DFT results

According to PET-OMAD-S (machine-learned potential), tetragonal Al2Se5 [I4/m, no. 87] has a third-law entropy at 298.15 K of 237.44 J/(mol K). At the r²SCAN, harmonic level, tetragonal NiRbN2 [P4/mmm, no. 123] shows an upper bound over lower bound of the lowest forbidden phonon frequency range (DFT-r2SCAN, 1 if there is none) of 1.54, a zero-point energy (ZPE) calculated with r2SCAN of 69.2 meV atom⁻¹ and a vibrational contribution to the entropy at 298 K using the r²SCAN functional of 122.0 J/(mol K).